Simulation summary

At the PET-MAD-S 1.6 (machine-learned potential) level, CdLi₂SiS₃Te (space group No. 8) shows a unit cell volume of 362.6 Å³ and a number of formula units Z of 2. According to SevenNet-0 (machine-learned potential), fcc K has a unit cell volume (4 atoms) of 299.8 Å³.